Computed values

formula; space group; theory; result
trigonal HfSTe; P3m1; PBE+D3(BJ); unit cell volume (3 atoms) 75.39 Å³
monoclinic C12H14N2O2Te4; P2_1/c; rVV10; "unit cell volume 863.0 Å³; number of formula units Z 2; volume per atom 12.69 Å³"
Y3PdLi2; P4/mmm; DFT-HSE06; "unit cell volume (6 atoms) 146.2 Å³; volume per atom 24.36 Å³"
Re3TiS4Te4; R3m; MACE-MPA-0 (machine-learned potential); "unit cell volume (hexagonal axes) 803.4 Å³; number of formula units Z 3"
HfTa2WC4; R3m; DFT-r2SCAN; "unit cell volume (hexagonal axes) 537.9 Å³; number of formula units Z 6"
Rb3Ga5As14; P23; r²SCAN+rVV10; "unit cell volume (44 atoms) 1100 Å³; volume per atom 24.99 Å³"
hexagonal Mg4Ga2O7; P6_3/mmc; DFT-PBEsol; unit cell volume (26 atoms) 292.3 Å³
tetragonal HfSc3Ga4Sb4; I4mm; DFT-HSE06; "unit cell volume 527.4 Å³; number of atoms in the cell 24"